compound & symmetry & method & result \\
\hline
trigonal EuMn2Sb2 & P-3m1 & r2SCAN+rVV10 & spontaneous magnetization 0.61 T; Fermi-level spin polarization 86 % \\
monoclinic Mn13Fe3O32 & C2/m & r2SCAN+U & spontaneous magnetization 1.00 T \\
monoclinic C4H12CuN10O2 & P21/c & r2SCAN+rVV10 & spontaneous magnetization 0.046 T \\
monoclinic Cr4OF11 & P2 & r2SCAN+U & spontaneous magnetization 0.70 T \\